When ScRuCoP2 (space group I-4m2) is calculated with r²SCAN+rVV10, the volume of the unit cell (10 atoms) is 135.0 Å³. When In$_4$NP$_2$As (space group P3m1, No. 156) is calculated with SG4, the volume of the conventional unit cell (16 atoms) is 372.8 Å³. We ran DFT (r2SCAN) on ZnAgZr$_6$ (space group Pm-3, No. 200) and found that its cell volume V is 168.0 Å³, its number of formula units Z is 1 and its volume per atom is 21.00 Å³. We ran DFT (r2SCAN) on Fe8AlGe3 (space group Pmm2) and found that its unit cell volume (12 atoms) is 151.7 Å³. We ran DFT (r2SCAN) on NiW$_4$Zr$_9$ (space group P6$_3$/mmc, No. 194) and found that its unit cell volume (Z = 2) is 569.0 Å³ and its volume per atom is 20.32 Å³. When Hf$_2$MnTe$_2$ (space group I4/mmm, No. 139) is calculated with DFT (r2SCAN), the volume of the unit cell is 246.6 Å³, the number of formula units Z is 2 and the volume per atom is 24.66 Å³. When Mg$_3$Au$_2$Y$_3$ (space group P-62m, No. 189) is calculated with PET-OMat-S (machine-learned potential), the cell volume (Z = 1) is 199.8 Å³. When Co$_4$Fe$_5$Ge (space group C2/m, No. 12) is calculated with DFT (PBEsol), the unit cell volume is 222.1 Å³ and the number of formula units Z is 2.